Simulation summary

compound	symmetry	system	method	result
Ba2Cu4InGe3	P-4m2	-	r²SCAN	Ba 5p orbital occupancy per atom 6.0; occupied Ba 5p band center relative to the Fermi level -13.11 eV; Cu 3d orbital occupancy per atom 9.7; occupied Cu 3d band center relative to the Fermi level -3.03 eV; In 5s orbital occupancy per atom 1.4; occupied In 5s band center relative to the Fermi level -5.36 eV
orthorhombic perovskite calcium manganite	-	T = 600 K	r²SCAN+U	frequency at which the normalised accumulated lattice thermal conductivity reaches 50% 99 1/cm; frequency at which the normalised accumulated lattice thermal conductivity reaches 90% 322 1/cm
Pb3BiNiNb3O13	Pc, no. 7	-	r²SCAN	theoretical density 7.71 g/cc; ΔE vs. competing phases 24 meV per atom; cohesive energy per atom 5.53 eV atom⁻¹
Cs2BeCrS4	Fddd, no. 70	T = 300 K	r²SCAN+rVV10	median phonon group velocity (heat-carrying modes, κ_max direction) 1.9 km/s; median lifetime of the phonons responsible for heat conduction along the easiest heat-flow direction 2.8 ps